## Cs3MnF7 (P4/mbm)
HSE06 results
birefringence at 193 nm from the HSE06 band structure: 0.031
HSE06 refractive index at 193 nm: 2.00